Calculated properties

CoTiGe (P-62m), under 5 GPa
functional: PBEsol+DMFT
largest lasting moment of a d shell in the paramagnet: 0.270 μB
largest instantaneous moment of a d shell: 1.612 μB
mass enhancement of the quasiparticles: 1.395

CoPt<sub>3</sub>Fe<sub>4</sub> (P-1)
functional: PBEsol+DMFT
largest lasting moment of a d shell in the paramagnet: 2.645 μB
largest instantaneous moment of a d shell: 2.853 μB

Mn<sub>2</sub>Cu<sub>2</sub>TeO<sub>6</sub> (C2/m)
functional: PBEsol+DMFT
remark: not the ground state
largest lasting moment of a d shell in the paramagnet: 3.913 μB
largest instantaneous moment of a d shell: 3.983 μB

AgMoCl<sub>6</sub> (R-3), uniaxially strained by -1% along [1-100]
functional: PBEsol+DMFT
largest lasting moment of a d shell in the paramagnet: 0.930 μB
largest instantaneous moment of a d shell: 1.877 μB
mass enhancement of the quasiparticles: 1.636

Cu2MoSe4 (Fmm2)
functional: PBEsol+DMFT
largest lasting moment of a d shell in the paramagnet: 0.000 μB
largest instantaneous moment of a d shell: 1.754 μB

C40 CrSi<sub>2</sub> (P6<sub>2</sub>22)
functional: PBEsol+DMFT
largest lasting moment of a d shell in the paramagnet: 0.066 μB
largest instantaneous moment of a d shell: 1.807 μB

Sn<sub>2</sub>Fe (I4/mcm), Re-on-Fe substitution, on 1 of 8 sublattice sites
functional: PBEsol+DMFT
remark: not the ground state
largest lasting moment of a d shell in the paramagnet: 1.899 μB
largest instantaneous moment of a d shell: 2.334 μB

Ni6InGaN (P42/mmc)
functional: PBEsol+DMFT
largest lasting moment of a d shell in the paramagnet: 0.070 μB
largest instantaneous moment of a d shell: 1.034 μB
mass enhancement of the quasiparticles: 1.443